Compound & Space group & Functional & Result \\
\hline
Cu$_{3}$InCl$_{6}$ & #157 & rev-vdW-DF2 & conventional cell volume 234.8 Å³; number of formula units Z 1 \\
HfSiO$_{4}$ (hafnium silicate) & #31 & DFT-PBEsol & conventional cell volume (Z = 2) 120.8 Å³; volume per atom 10.07 Å³ \\
Cs8Cd9Te15 & Cm & r2SCAN+rVV10 & conventional cell volume (Z = 2) 2509 Å³ \\
ZrI$_{5}$ & #63 & DFT (LDA) & conventional cell volume 856.5 Å³; number of formula units Z 4 \\
Cs2ZnI3Cl & Immm & DFT-PBEsol & conventional cell volume 546.8 Å³; number of atoms in the cell 14; volume per atom 39.06 Å³ \\
pyrochlore Hg$_{2}$Os$_{2}$O$_{7}$ & - & DFT (r2SCAN) & conventional cell volume (88 atoms) 1088 Å³; volume per atom 12.36 Å³ \\
TaCo$_{2}$B$_{4}$ & #71 & DFT (r2SCAN) & conventional cell volume 116.8 Å³; number of formula units Z 2 \\
CdAlH$_{5}$ & #71 & DFT-PBEsol & conventional cell volume (14 atoms) 146.6 Å³ \\
AuInSSe & Pmm2 & PBE+D3(BJ) & conventional cell volume (Z = 1) 89.60 Å³ \\
Cs$_{3}$KAg$_{2}$As$_{2}$ & #6 & DFT (r2SCAN) & conventional cell volume 283.2 Å³; number of formula units Z 1; volume per atom 35.40 Å³ \\
Gd$_{2}$RhPt & #225 & DFT (r2SCAN) & conventional cell volume (16 atoms) 336.8 Å³; volume per atom 21.05 Å³ \\
RbAuS$_{2}$ & #127 & r2SCAN+rVV10 & conventional cell volume 207.0 Å³; number of atoms in the cell 8 \\
BaSrSbBr & #160 & DFT (r2SCAN) & conventional cell volume (hexagonal axes) 478.9 Å³; number of atoms in the cell 12 \\
BaRuCl$_{6}$ & #15 & r2SCAN+rVV10 & conventional cell volume (Z = 4) 848.0 Å³ \\
InAl$_{2}$P$_{3}$ & #156 & PET-OMat-S (machine-learned potential) & conventional cell volume 135.6 Å³; number of atoms in the cell 6; volume per atom 22.59 Å³ \\
NiAgSe$_{2}$S$_{2}$ & #10 & DFT-PBE & conventional cell volume (Z = 1) 116.3 Å³ \\
Zn$_{2}$SeTe & #160 & DFT-PBEsol & conventional cell volume (hexagonal axes) 301.8 Å³; number of formula units Z 3 \\
YbI$_{2}$ (ytterbium(II) iodide) & #186 & r2SCAN+rVV10 & conventional cell volume 235.3 Å³; number of formula units Z 2; volume per atom 39.22 Å³ \\
Mg$_{4}$Nb$_{2}$Se$_{9}$ & #176 & DFT (r2SCAN) & conventional cell volume 715.9 Å³; number of atoms in the cell 30 \\
antiperovskite Y3TlC & Pm-3m & DFT (LDA) & conventional cell volume (Z = 1) 111.1 Å³ \\
RhIr2S4 & C2/m & r2SCAN+rVV10 & conventional cell volume 669.1 Å³; number of atoms in the cell 42; volume per atom 15.93 Å³ \\
NaAgCl$_{2}$ & #166 & DFT-PBE & conventional cell volume (hexagonal axes) 271.0 Å³; number of formula units Z 3 \\
monoclinic GeAs & C2/m & r2SCAN+rVV10 & conventional cell volume 566.2 Å³; number of formula units Z 12 \\
TlBiS$_{2}$ (thallium bismuth sulfide) & #166 & revTPSS & conventional cell volume (hexagonal axes, 12 atoms) 325.0 Å³; volume per atom 27.08 Å³ \\